DFT results

According to DFT-r2SCAN, MgCa (Pm3̄m, #221) has a volume of the unit cell (Z = 1) of 62.66 Å³.
At the DFT-PBEsol level, MoTiC (P3m1, #156) shows a cell volume V (Z = 1) of 36.89 Å³.
According to DFT (LDA), AlInSc₂N₄ (R3̄m, #166) has a volume of the unit cell (hexagonal axes) of 252.6 Å³ and a number of formula units Z of 3.
According to DFT-r2SCAN, G-phase Co₁₆Ti₆Si₇ has a cell volume of 1360 Å³, a number of formula units Z of 4 and a volume per atom of 11.72 Å³.